Simulation summary

r2SCAN+U shifted to the HSE06 gap predicts that CsRb2UF6 in R3 has a refractive index n (λ → ∞) of 1.48, an optical permittivity ε_opt of 2.20, a n at 589 nm of 1.50, an optical anisotropy Δn in the long-wavelength limit of 0.004, a birefringence Δn at 589 nm of 0.010 and an absorption threshold for vertical transitions at α = 1 μm⁻¹ of 3.07 eV. r2SCAN+U shifted to the HSE06 gap predicts that Li5VO4F in Cc has a refractive index n (λ → ∞) of 1.72, an optical permittivity ε_opt of 2.94, a n at 589 nm of 1.75, an optical anisotropy Δn in the long-wavelength limit of 0.111, a birefringence Δn at 589 nm of 0.119 and a V-number of 31.